compound  space group  functional  remark  result
Ta-ended Ta2N(0001) covered by Ag(111)  -  r2SCAN+rVV10  -  work of interfacial separation per unit area 3.24 J/m^2; min(W_sep, 2γ_metal) 2.48 J/m^2; contact angle θ 0 deg; vertical distance across the interface 2.39 Å
full-Heusler AlNbFe2  -  r²SCAN  -  bulk modulus B 227 GPa
Ba2SeS  No. 141  r2SCAN+rVV10  -  E_form -2.41 eV/atom
half-Heusler SnPtHf  -  rVV10  -  E_form -0.88 eV/atom
amorphous Al40.1Si2.6O41.3N16  -  r2SCAN+rVV10  a learned potential made the glass  harmonic phonon specific heat at 500 K 1.01 J/g·K; harmonic phonon specific heat at 600 K 1.06 J/g·K
BiLaO3  No. 148  HSE  -  atomic volume 17.5 Å³/atom
AlLuO3  No. 194  r²SCAN  -  in-plane (ab) hole effective mass 1.6 m_0; m_h* (∥ c) 1.0 m_0
In2CrY6N3  No. 12  SOGGA  -  atomic volume 20.0 Å³/atom
V2NiPd  P4/mmm  r²SCAN  -  number of 3d electrons per vanadium atom in filled states 3.9; barycentre of the filled part of the V 3d band referenced to the Fermi energy -1.78 eV; number of 3d electrons per nickel atom in filled states 8.8; barycentre of the filled part of the Ni 3d band referenced to the Fermi energy -2.47 eV; number of 4d electrons per palladium atom in filled states 9.2; barycentre of the filled part of the Pd 4d band referenced to the Fermi energy -3.86 eV
BiY6Se4  No. 63  r2SCAN+rVV10  -  atomic volume 25.5 Å³/atom
SnZn4Mg  No. 216  r²SCAN  -  R at λ = 450 nm 88 %; R at λ = 550 nm 90 %; R at λ = 633 nm 90 %; R at λ = 650 nm 90 %
D022-Ga3Ti(101) surface  No. 139  r²SCAN  -  work function φ 4.52 eV